Calculated properties

| Formula | Space group | Theory | Result |
|---|---|---|---|
| rhombohedral NaLi₂AlF₆ | R3 | r²SCAN | V/N 10 Å3/atom |
| cubic CaIn | Pm3̄m | r²SCAN | width of the photon-energy range with indefinite permittivity 0.00 eV; redness (a*) 10; b* color value (+ yellow, − blue) 2; plasma energy (minimum over polarisation directions) 6.38 eV; solar absorptance of a flat surface 33 %; −ε1/ε2 at 555 nm 0.71 |
| orthorhombic KCa₄(BO₃)₃ | Amm2 | HSE | calculated minimum direct band gap 6.29 eV |
| monoclinic RbTlO | C2/m | r²SCAN+rVV10 | net magnetic moment μ 0.0 μB per atom |